First-principles data

With r²SCAN, we obtain for AlZr3C (space group P4/mbm, No. 127) a volume of the conventional unit cell of 183.7 Å³ and a number of formula units Z of 2.
With PBEsol, we obtain for RuV2 (space group P4/mmm, No. 123) a volume of the conventional unit cell of 77.84 Å³ and a number of atoms in the cell of 6.